Simulation summary

Q: What does r2SCAN meta-GGA give for C2Si3 (C2/m)?
A: The conventional cell volume is 243.2 Å³ and the number of formula units Z is 4.

Task: estimate the GGA-PBEsol result for CdHgZnTe3 (C2) (remark: doubtful: it relaxed to a cell whose proportions differ from the given one's by over 8%).
Answer: conventional cell volume (Z = 2) 385.6 Å³

Task: estimate the DFT-LDA result for RbLiZrF6 (P312).
Answer: conventional cell volume 139.7 Å³, number of atoms in the cell 9 and volume per atom 15.52 Å³

Q: What does r2SCAN meta-GGA give for Mg2RuO4 (Fd-3m)?
A: The conventional cell volume (Z = 8) is 604.2 Å³.

Q: What does MEAM (force field) give for Fe8CoNi3 (C2/m)?
A: The conventional cell volume (24 atoms) is 279.6 Å³ and the volume per atom is 11.65 Å³.

Q: What does r2SCAN+rVV10 give for C10H15AuClOP (P-1)?
A: The conventional cell volume (Z = 2) is 572.5 Å³.

Task: estimate the rev-vdW-DF2 result for In4NAsSb2 (R3m).
Answer: conventional cell volume (hexagonal axes, Z = 3) 704.9 Å³

Task: estimate the GGA-PBEsol result for SnSi2CGe2 (Imm2).
Answer: conventional cell volume (Z = 2) 229.4 Å³

Task: estimate the GGA-PBEsol result for Co (Fm-3m).
Answer: conventional cell volume (4 atoms) 41.43 Å³ and volume per atom 10.36 Å³

Q: What does MACE-MPA-0 (machine-learned potential) give for Ba2BiSb2 (Immm)?
A: The conventional cell volume is 373.8 Å³ and the number of formula units Z is 2.

Task: estimate the r2SCAN meta-GGA result for SrZrGe2O7 (C2).
Answer: conventional cell volume (22 atoms) 306.7 Å³

Q: What does rVV10 give for WReS4 (Pmmn)?
A: The conventional cell volume (Z = 2) is 221.2 Å³.